First-principles data

Formula, Space group, Case, Functional, Remark, Result
triclinic C14H18N4O4S2, #2, -, r²SCAN+rVV10, -, enthalpy of formation -0.10 eV per atom
As2Se3, Pnma, "Ge on As's site, site 4c at 0.05 0.25 0.17", r²SCAN+rVV10 with HSE06 band edges, "The perfect crystal gains by a distortion that a defect or a carrier set off in another calculation, so it is probably unstable at 0 K, and these numbers are for the undistorted form", ε(−/+) − E_v 0.43 eV; E_c − ε(−/+) 0.85 eV
triclinic PdPtTe10, #2, -, PBEsol, -, V/N 28.0 Å³ per atom
orthorhombic C2H6MgO6, #61, -, r²SCAN+rVV10 shifted to the HSE06 gap, -, refractive index n_a at 589 nm 1.46; refractive index along the b axis at 589 nm 1.60; n_c(589 nm) 1.58
monoclinic PdSnSb, #14, -, HSE06, -, computed E_g^SOC 0.00 eV
monoclinic MnH2C6O4S, #15, -, HSE06, -, computed smallest direct gap 3.87 eV
bixbyite In2O3, #206, defect pair of a C dopant on an O site and a C dopant on an O site, HSE06, C_O–C_O(+8) is lower with its parts further apart; C_O–C_O(+8) may not be converged; a level of C_O–C_O may be missing, net magnetic moment of the defect with charge +8 0 μ_B
hexagonal Zr2NiAs2, #194, -, r²SCAN, -, Zr root mean square displacement (1D RMSD) at 298 K 0.076 Å; Ni root mean square displacement (1D RMSD) at 298 K 0.090 Å; As root mean square displacement (1D RMSD) at 298 K 0.070 Å